Calculated properties

InPt2SbTi2 [I-42d, #122] | r2SCAN + SOC (remark: The undoped crystal's own electrons and holes change the coefficient by 10 μV/K or more up to 10¹⁸ per cm³ at 600 K and up to 10¹⁹ at 900 K, and the second set's often at heavier doping and lower temperature too. Those values hang on the gap, and on giving electrons and holes the same relaxation time) | S_undoped(600 K): 37 μV/K | S_undoped(900 K): 71 μV/K
1T-zirconium(IV) sulfide | HSE06 + SOC | intrinsic Seebeck coefficient along the a axis at 900 K: -582 μV/K | Seebeck coefficient along c at zero doping and T = 900 K: 880 μV/K